{"formula": "Ag3VSe3S", "sg": "R3m", "xc": "r2SCAN+rVV10", "distance to the convex hull [meV per atom]": 92, "atomisation energy per atom [eV atom⁻¹]": 3.56, "theoretical density [g cm⁻³]": 4.86}
{"formula": "pseudocubic Si3P4", "sg": "P-43m", "xc": "r²SCAN", "distance to the convex hull [meV per atom]": 31, "atomisation energy per atom [eV atom⁻¹]": 4.08, "theoretical density [g cm⁻³]": 2.63}